1. BP in P-6m2: rev-vdW-DF2 volume of the unit cell (4 atoms) 63.81 Å³